crystal & space group & case & functional & remark & electron work function [eV] \\
\hline
YbPtGe(001) surface & Pnma, No. 62 & 3.7 Å film & HSE06 & - & 2.92 \\
Ti2ZnN & Cmcm & (150) surface & r2SCAN & - & 3.72 \\
Sc2TiZn3(110) surface & P4/mmm, No. 123 & 9.1 Å film & HSEsol & - & 4.00 \\
TeSeF & P-1 & sheet, 2 layers & LDA & doubtful & 5.71 \\